Simulation summary

Calculations on Zr5SnP2 (I4/mcm) with r2SCAN yield a cell volume of 630.4 Å³ and a number of atoms in the cell of 32.
Calculations on MnNi3Sn8 (P422) with r2SCAN yield a cell volume (Z = 1) of 233.4 Å³ and a volume per atom of 19.45 Å³.
Calculations on SrPt2P2 (I4/mmm) with PBEsol yield a cell volume of 174.7 Å³ and a number of atoms in the cell of 10.
With r2SCAN, we obtain for LiCl2 (P-1) (remark: doubtful) a cell volume of 142.4 Å³ and a number of formula units Z of 2.
With r²SCAN+U+rVV10, we obtain for MnInBrCl2 (P2_1/m) a cell volume of 285.4 Å³ and a number of atoms in the cell of 10.
Calculations on CrGeSbO6 (P-42_1m) with HSE06 yield a cell volume (18 atoms) of 185.9 Å³.
Calculations on KCu2BiCl6 (R-3) with vdW-DF-cx yield a cell volume (hexagonal axes) of 872.5 Å³ and a number of atoms in the cell of 30.
Calculations on SrMgCu2Zn2 (P-3m1) with r²SCAN+SOC yield a cell volume (6 atoms) of 116.2 Å³ and a volume per atom of 19.37 Å³.
Calculations on GaAl3P3As (Pmm2) with optB88-vdW yield a cell volume (8 atoms) of 172.1 Å³ and a volume per atom of 21.51 Å³.
With r2SCAN, we obtain for TaNi6Zn (P-6m2) a cell volume (Z = 1) of 92.11 Å³.
Calculations on HfSnS2Se2 (Cm) with rVV10 (remark: doubtful: it relaxed to a cell whose proportions differ from the given one's by over 8%) yield a cell volume (Z = 2) of 303.6 Å³.
With r2SCAN, we obtain for IrSbS (P2_1/c) a cell volume (12 atoms) of 231.5 Å³ and a volume per atom of 19.29 Å³.
With r2SCAN, we obtain for NiZn2Al (Pm) a cell volume of 1046 Å³ and a number of formula units Z of 20.
With r2SCAN, we obtain for PdAgH (P4/mmm) a cell volume (Z = 1) of 34.71 Å³.
Calculations on In2Ga2P2SbAs (P2) with TPSS yield a cell volume (8 atoms) of 209.8 Å³.
Calculations on Zn2(TeO3)Br2 (Pccn) with r²SCAN+rVV10 yield a cell volume (Z = 8) of 1281 Å³.